At the GGA-PBEsol level, AlGaP2 (P-4m2) shows a unit cell volume of 82.30 Å³ and a number of formula units Z of 1.
According to r2SCANh, Sr3HfO5 (I4/mcm) has a unit cell volume (Z = 4) of 576.7 Å³.